Calculated properties

Q: What does PBEsol+U give for an ultrathin sheet of ZnCl₂?
A: The calculated minimum direct band gap is 5.082 eV.

Task: estimate the evGW@r2SCAN result for K3Na2Br5 (I4/mmm).
Answer: calculated minimum direct band gap 7.365 eV

Q: What does HSE06 give for ordered Ba₀.₅SrCa₀.₅SnTiO₆ (R3m)?
A: The calculated minimum direct band gap is 4.116 eV.

Q: What does PBEsol give for ordered Ga₂Si₁.₅Ge₀.₅O₇ (R3̄m)?
A: The calculated minimum direct band gap is 2.270 eV.

Q: What does evGW@r2SCAN give for SnZrPb₂O₆ (Pmm2)?
A: The calculated minimum direct band gap is 4.013 eV.

Task: estimate the PBEsol result for InO (Immm).
Answer: calculated minimum direct band gap 0.532 eV

Q: What does DD-PBE0 give for PtK₂H₄ (I4/mmm)?
A: The calculated minimum direct band gap is 5.247 eV.

Q: What does r²SCAN give for ordered Mg₀.₅Cd₀.₅SnPAs (P1) (uniaxial [100] strain of -1.5%)?
A: The calculated minimum direct band gap is 0.923 eV.